Simulation summary

| Crystal | Symmetry | Functional | Cell volume V (Z = 2) [Å³] |
|---|---|---|---|
| CuAg2Ca3 | Cmmm, orthorhombic | GGA-PBEsol | 278.2 |